Simulation summary

crystal; space group; method; volume of the conventional unit cell [Å³]; number of formula units Z
tetragonal silicon disulfide; I4/mcm, tetragonal; rev-vdW-DF2; 309.5; 4